DFT results

According to SevenNet-l3i5 (machine-learned potential), Li2Cl3 (#167) (remark: doubtful: it relaxed to a cell whose proportions differ from the given one's by over 8%) has a volume of the unit cell (hexagonal axes) of 611.9 Å³ and a number of atoms in the cell of 30.

According to r²SCAN+rVV10, Bi2GaZr5 (#123) has a volume of the unit cell of 176.3 Å³ and a number of atoms in the cell of 8.

At the r²SCANh level, rutile-type NiF2 shows a unit-cell volume (Z = 2) of 65.94 Å³.

According to PBE0, NbSe3 (#11) has a cell volume of 551.8 Å³, a number of atoms in the cell of 24 and a volume per atom of 22.99 Å³.

At the r²SCAN level, Os2SiB2 (#65) shows a unit cell volume of 105.1 Å³, a number of formula units Z of 2 and a volume per atom of 10.51 Å³.

According to r²SCAN+rVV10, Ga5La10Br4 (#140) has a unit cell volume of 2169 Å³ and a number of formula units Z of 4.

At the GAM level, SnAlBa2As (#11) shows a conventional cell volume (Z = 2) of 383.8 Å³ and a volume per atom of 38.38 Å³.

At the GGA-PBEsol level, MgHgZn2S4 (I-42m) shows a conventional cell volume of 343.1 Å³ and a number of atoms in the cell of 16.

According to HSE, TlOF (#31) has a unit cell volume (Z = 2) of 91.44 Å³.

According to MACE-MPA-0 (machine-learned potential), MgAlInPbO6 (R3) has a cell volume (hexagonal axes) of 351.1 Å³, a number of atoms in the cell of 30 and a volume per atom of 11.70 Å³.

According to PET-OMat-S (machine-learned potential), ScCoSn (Fmmm) has a unit-cell volume (24 atoms) of 433.1 Å³.

According to rSCAN, Mg4PbP2As2 (P4/mmm) has a volume of the unit cell (Z = 1) of 220.9 Å³.

According to r²SCAN, LaCaSi (#194) has a unit-cell volume of 163.1 Å³ and a number of formula units Z of 2.

According to LDA, PbSnO2 (#129) has a volume of the conventional unit cell (Z = 2) of 146.5 Å³.

At the GGA-PBEsol level, SnSeN2S (#119) shows a cell volume of 154.1 Å³, a number of atoms in the cell of 10 and a volume per atom of 15.41 Å³.

At the r²SCAN level, V3SrO9 (#20) shows a cell volume (Z = 4) of 882.4 Å³ and a volume per atom of 16.97 Å³.

According to r²SCAN+rVV10, Pb2InBr4Cl (I4/mcm) has a volume of the conventional unit cell of 950.7 Å³, a number of atoms in the cell of 32 and a volume per atom of 29.71 Å³.

According to r²SCAN, AgMg7V8O16 (P-1) has a unit cell volume (32 atoms) of 313.0 Å³ and a volume per atom of 9.780 Å³.

At the HSEsol level, MoGa16Te7Se32 (#87) shows a unit cell volume (112 atoms) of 2873 Å³.

At the rev-vdW-DF2 level, As2SSe2 (#166) shows a volume of the conventional unit cell (hexagonal axes) of 332.7 Å³ and a number of atoms in the cell of 15.

According to LDA, SnSi3O8 (P3m1) has a cell volume V of 230.9 Å³ and a number of formula units Z of 1.

According to r²SCAN+rVV10, spinel Co2CuSe4 (#227) has a cell volume V (56 atoms) of 973.3 Å³.

According to r²SCAN, TaBiSr2O6 (#123) has a volume of the unit cell (10 atoms) of 153.3 Å³.

At the GGA-PBEsol level, WZr3Sc4N8 (#166) shows a conventional cell volume (hexagonal axes) of 533.8 Å³ and a number of formula units Z of 3.

At the GGA-PBE level, Co2TaTi (#25) shows a unit cell volume of 54.97 Å³ and a number of formula units Z of 1.

At the r²SCAN level, Ni5Ge2Si3 (P21/c) shows a unit cell volume of 498.0 Å³, a number of atoms in the cell of 40 and a volume per atom of 12.45 Å³.

According to MS1, Ca2TeO (#123) has a unit cell volume (Z = 1) of 101.3 Å³.

According to SevenNet-0 (machine-learned potential), Ca2PN3 (#36) has a unit cell volume of 335.9 Å³ and a number of atoms in the cell of 24.

According to GGA-PBEsol, MoTi2NbB4 (#38) has a unit-cell volume (Z = 2) of 166.9 Å³.

According to r²SCAN+rVV10, TaRuK2O6 (#225) has a volume of the unit cell of 484.0 Å³ and a number of atoms in the cell of 40.

According to LDA, Si7C3Ge4 (Imm2) has a conventional cell volume of 429.6 Å³ and a number of formula units Z of 2.

According to r²SCAN, NbTaNa2O6 (#146) has a conventional cell volume (hexagonal axes) of 356.4 Å³, a number of formula units Z of 3 and a volume per atom of 11.88 Å³.